First-principles data

r2SCAN predicts that Mn<sub>2</sub>GeSe<sub>4</sub>(1 0 1) surface [I-42m] (thickness t = 5.1 Å) (remark: not the ground state) has a VBM depth below vacuum of 5.67 eV.